Formula	Space group	Theory	Remark	Logarithmic derivative of the magnetic moment with respect to volume	K [GPa]
NbMn4P2	P4_2/mnm, tetragonal	r²SCAN	-	2.47	152
Co2Pt	Pnma, orthorhombic	r²SCAN	-	0.38	216
Pr3Co3Ga	Cmcm, orthorhombic	r²SCAN	4f moments left out	1.42	65.9
Ni7Ir3	C2/m, monoclinic	r²SCAN	-	1.84	244
SrCrN2	Cmce, orthorhombic	r²SCAN	-	0.94	92.2